- monoclinic ZrPtS3Se [Cm, monoclinic]: BEEF-vdW (remark: doubtful: it relaxed to a cell whose proportions differ from the given one's by over 8%) conventional cell volume (Z = 2) 287.7 Å³, volume per atom 23.97 Å³
- TiYAl2O6 [P4/mmm]: MACE-MPA-0 (machine-learned potential) volume of the conventional unit cell (Z = 1) 99.38 Å³
- Mn2HfZr2S8 [C2/m]: r2SCAN meta-GGA unit cell volume 561.8 Å³, number of formula units Z 2
- rhombohedral NaSnP [R-3m, rhombohedral]: r2SCAN+rVV10 volume of the unit cell (hexagonal axes) 450.4 Å³, number of atoms in the cell 18
- trigonal Ga2RuO6 [P-31m, trigonal]: r2SCAN meta-GGA cell volume 88.74 Å³, number of formula units Z 1, volume per atom 9.860 Å³
- orthorhombic La3Rh2Ga9 [Immm, orthorhombic]: r2SCAN meta-GGA unit cell volume (28 atoms) 538.7 Å³, volume per atom 19.24 Å³
- tetragonal Mg2Sc2Au3Zn [P-4m2, tetragonal]: SG4 volume of the unit cell (8 atoms) 142.4 Å³
- Co2Ni3Al2 [C2/m]: MEAM (force field) unit cell volume 163.0 Å³, number of atoms in the cell 14
- WZ indium phosphide: TPSS unit-cell volume (Z = 2) 105.3 Å³
- tetragonal NaPrO2 [I41/amd, tetragonal]: PET-OMat-S (machine-learned potential) unit cell volume 258.9 Å³, number of atoms in the cell 16
- orthorhombic RbAgCdS2 [Cmme, orthorhombic]: r2SCAN+rVV10 unit cell volume 521.2 Å³, number of formula units Z 4
- alpha-quartz SiO2 [P3221]: non-SCC DFTB (tight binding) unit cell volume (Z = 3) 110.7 Å³
- CaZr4N5 [I4/m]: r2SCAN meta-GGA cell volume V (Z = 2) 247.0 Å³
- trigonal LaBiAl2O6 [P-3m1, trigonal]: MACE-MPA-0+D3(BJ) (machine-learned potential) unit cell volume 131.3 Å³, number of formula units Z 1, volume per atom 13.13 Å³
- LiGaS2 [Pmn21]: PET-OMat-S+D3(BJ) (machine-learned potential) volume of the unit cell 157.1 Å³, number of atoms in the cell 8
- D022 TaAl3 [I4/mmm]: PET-MAD-S 1.6 (machine-learned potential) volume of the conventional unit cell (Z = 2) 124.9 Å³
- orthorhombic PtSn4 [Ccce, orthorhombic]: GGA-PBE cell volume 495.5 Å³, number of formula units Z 4, volume per atom 24.78 Å³
- rhombohedral Na2Ge3O6 [R-3, rhombohedral]: r2SCAN meta-GGA volume of the unit cell (hexagonal axes) 389.1 Å³, number of atoms in the cell 33, volume per atom 11.79 Å³
- rhombohedral Nb2Ta3Al [R-3m, rhombohedral]: r2SCAN meta-GGA unit cell volume (hexagonal axes, Z = 3) 326.6 Å³, volume per atom 18.14 Å³
- cubic Cu3Sb (tricopper antimonide) [Pm-3m, cubic]: revTPSS conventional cell volume 56.25 Å³, number of formula units Z 1, volume per atom 14.06 Å³
- orthorhombic Nb2CoSi3 [Cmmm, orthorhombic]: r2SCAN meta-GGA conventional cell volume 167.7 Å³, number of formula units Z 2
- orthorhombic Zr4AlN2 [Cmcm, orthorhombic]: r2SCAN meta-GGA volume of the conventional unit cell 459.2 Å³, number of atoms in the cell 28
- CuSiAsTe [R3m]: r2SCAN+SOC volume of the unit cell (hexagonal axes) 281.3 Å³, number of atoms in the cell 12
- hexagonal RbTaSe2 [P-6m2, hexagonal]: PET-OMat-S+D3(BJ) (machine-learned potential) volume of the conventional unit cell 92.24 Å³, number of formula units Z 1, volume per atom 23.06 Å³